NpPuI6 (C2/c, #15) | r²SCAN+rVV10 | cell volume per atom: 45.0 Å3/atom
Li4AgAuSb2 (P-4m2, #115), (2,2) superlattice | r²SCAN | cell volume per atom: 17.8 Å3/atom
ZnScInS4 (Imma, #74) | r²SCAN | cell volume per atom: 21.1 Å3/atom
ordered Y3HgAl0.5In1.5 (I4mm, #107) | HISS | cell volume per atom: 25.7 Å3/atom
C14H16N2O6S2 (P2_1/c, #14) | r²SCAN+rVV10 | cell volume per atom: 9.9 Å3/atom
ZrRhGa2 (Cmcm, #63) | r²SCAN | cell volume per atom: 16.4 Å3/atom
CuAsSe4 (C2/m, #12) | PET-OMAD-S (machine-learned potential) | cell volume per atom: 19.6 Å3/atom
ScIn2N3 (Imm2) | GGA-PBEsol | cell volume per atom: 15.1 Å3/atom
A15 Ta3Pt | MACE-MPA-0 (machine-learned potential) | cell volume per atom: 17.1 Å3/atom
Co5Pd (P4/mmm, #123), -1.5% equibiaxial strain in (110) | SevenNet-l3i5 (machine-learned potential) | cell volume per atom: 11.7 Å3/atom
LuInSe2 (R-3m) | HSE | cell volume per atom: 27.8 Å3/atom
ordered Hf0.25Ti0.25Zr1.5Pd (I4mm, #107) | GGA-PBEsol | cell volume per atom: 18.9 Å3/atom